Simulation summary

At the r2SCAN level, intermetallic ScAg3In (Cmcm, #63) shows a Sc 3d projected DOS at the Fermi level (states/eV per Sc atom) of 0.66, an Ag 4d projected DOS at the Fermi level (states/eV per Ag atom) of 0.031, an In 5s projected DOS at the Fermi level (states/eV per In atom) of 0.021 and an In 5p projected DOS at the Fermi level (states/eV per In atom) of 0.24. According to r2SCAN, LaPd4Al (Cmmm) has a La 5d projected DOS at the Fermi level (states/eV per La atom) of 0.39, a La 4f projected DOS at the Fermi level (states/eV per La atom) of 0.046, a Pd 4d projected DOS at the Fermi level (states/eV per Pd atom) of 0.12 and an Al 3p projected DOS at the Fermi level (states/eV per Al atom) of 0.40. At the r2SCAN level, Y3Mg2RhIr2In (Amm2, #38) shows an Y 4d projected DOS at the Fermi level (states/eV per Y atom) of 0.77, a Rh 4d projected DOS at the Fermi level (states/eV per Rh atom) of 0.41, an Ir 5d projected DOS at the Fermi level (states/eV per Ir atom) of 0.41, an In 5s projected DOS at the Fermi level (states/eV per In atom) of 0.077 and an In 5p projected DOS at the Fermi level (states/eV per In atom) of 0.72. At the r2SCAN level, intermetallic LaNi2In3 (P6/mmm, #191) shows a La 5d projected DOS at the Fermi level (states/eV per La atom) of 0.57, a La 4f projected DOS at the Fermi level (states/eV per La atom) of 0.056, a Ni 3d projected DOS at the Fermi level (states/eV per Ni atom) of 0.38, an In 5s projected DOS at the Fermi level (states/eV per In atom) of 0.037 and an In 5p projected DOS at the Fermi level (states/eV per In atom) of 0.23. At the r2SCAN level, the calcium aluminum titanium oxide Ca2AlTiO6 (P21/c, #14) shows a Ca 3d projected DOS at the Fermi level (states/eV per Ca atom) of 0.054, an Al 3p projected DOS at the Fermi level (states/eV per Al atom) of 0.007, a Ti 3d projected DOS at the Fermi level (states/eV per Ti atom) of 0.018 and an O 2p projected DOS at the Fermi level (states/eV per O atom) of 0.63. At the r2SCAN level, La3Au4Si4 (Immm) shows a La 5d projected DOS at the Fermi level (states/eV per La atom) of 0.62, a La 4f projected DOS at the Fermi level (states/eV per La atom) of 0.065, an Au 5d projected DOS at the Fermi level (states/eV per Au atom) of 0.088 and a Si 3p projected DOS at the Fermi level (states/eV per Si atom) of 0.25. At the r2SCAN level, MnCo3Ga2 (Cmmm) shows a Mn 3d projected DOS at the Fermi level (states/eV per Mn atom) of 0.46, a Co 3d projected DOS at the Fermi level (states/eV per Co atom) of 0.50, a Ga 4s projected DOS at the Fermi level (states/eV per Ga atom) of 0.024 and a Ga 4p projected DOS at the Fermi level (states/eV per Ga atom) of 0.17. According to r2SCAN, the dysprosium rhodium carbide Dy8Rh5C12 (C2/m, #12) has a Dy 5d projected DOS at the Fermi level (states/eV per Dy atom) of 0.23, a Rh 4d projected DOS at the Fermi level (states/eV per Rh atom) of 0.24 and a C 2p projected DOS at the Fermi level (states/eV per C atom) of 0.11. At the r2SCAN level, intermetallic Sr2MgNiIn6 (P-3m1, #164) shows a Sr 4d projected DOS at the Fermi level (states/eV per Sr atom) of 0.47, a Ni 3d projected DOS at the Fermi level (states/eV per Ni atom) of 0.49, an In 5s projected DOS at the Fermi level (states/eV per In atom) of 0.075 and an In 5p projected DOS at the Fermi level (states/eV per In atom) of 0.40. According to r2SCAN, intermetallic Sc5RhPt2 (Pbam, #55) has a Sc 3d projected DOS at the Fermi level (states/eV per Sc atom) of 0.73, a Rh 4d projected DOS at the Fermi level (states/eV per Rh atom) of 0.16 and a Pt 5d projected DOS at the Fermi level (states/eV per Pt atom) of 0.15. At the r2SCAN level, intermetallic YZr5 (Cm, #8) shows an Y 4d projected DOS at the Fermi level (states/eV per Y atom) of 0.45 and a Zr 4d projected DOS at the Fermi level (states/eV per Zr atom) of 0.62. At the r2SCAN level, Sc5Co2Al4 (Pbam) shows a Sc 3d projected DOS at the Fermi level (states/eV per Sc atom) of 0.49, a Co 3d projected DOS at the Fermi level (states/eV per Co atom) of 0.40 and an Al 3p projected DOS at the Fermi level (states/eV per Al atom) of 0.31.